First-principles data

crystal, space group, system, method, result
ordered In0.5Al0.5N, P3m1, -, PBEsol, entropy at 298.15 K 33.90 J/(mol K)
CsAgI2, I-4m2, temperature: 300, "PET-OMAD, anharmonic (SCPH), at 300 K (on a structure that the potential relaxed and DFT didn't)", V(300 K) from SCPH with an ML potential 40.58 Å3/atom; vibrational entropy at 300 K by SCPH in a learned potential 232.8 J/(mol K)